r2SCAN predicts that monoclinic Y2NbC2 (C2/c, no. 15) has a volume of the conventional unit cell of 349.4 Å³ and a number of formula units Z of 4.
MACE-MPA-0 (machine-learned potential) predicts that monoclinic Hf2Zr2S3O3 (Cm, no. 8) has a volume of the conventional unit cell (Z = 2) of 316.1 Å³.